r²SCAN+SOC run on cubic K2PtBr6 (Fm-3m), electrons (remark: The undoped crystal's own electrons and holes change the coefficient by 10 μV/K or more up to 10¹⁸ per cm³ at 900 K, and the second set's often at heavier doping and lower temperature too. Those values hang on the gap, and on giving electrons and holes the same relaxation time. r2SCAN usually makes a gap too narrow. HSE06 gives these bands a gap of 1.94 eV) finished: Seebeck coefficient at 600 K (doping 1e+18 per cm³) = -580 μV/K, Seebeck coefficient at 600 K (doping 1e+19 per cm³) = -383 μV/K, Seebeck coefficient at 600 K (doping 1e+20 per cm³) = -195 μV/K, Seebeck coefficient at 600 K (doping 1e+21 per cm³) = -58 μV/K
r²SCAN+SOC run on LaTiNbO6 (C2), electrons (remark: The electrons are so heavy that they may hop rather than move in bands, which the calculation assumes) finished: Seebeck coefficient at 600 K (doping 1e+18 per cm³) = -805 μV/K, Seebeck coefficient at 600 K (doping 1e+19 per cm³) = -607 μV/K, Seebeck coefficient at 600 K (doping 1e+20 per cm³) = -409 μV/K, Seebeck coefficient at 600 K (doping 1e+21 per cm³) = -214 μV/K